{"compound": "α-quartz GeO2", "space_group": "P3121", "system": "Hf on Ge's site next to a vacancy of O", "method": "r2SCAN", "metastable charge-state transition level (2+/1+) referenced to the VBM [eV]": 2.68, "metastable charge-state transition level (1+/0) referenced to the VBM [eV]": 2.13}
{"compound": "V5CrAl2", "space_group": "I4/mmm, #139", "method": "r2SCAN", "C11 [GPa]": 291, "C12 [GPa]": 85.0, "C13 [GPa]": 104, "C33 [GPa]": 228, "C44 [GPa]": 107, "C66 [GPa]": 110}